Computed values

According to r2SCAN, the a-La₀.₉Mg₀.₁O₁.₄₅/GaN heterojunction (remark: a learned potential made the glass) has an insulator density of 5.860 g/cm³ and an insulator's optical permittivity of 4.126.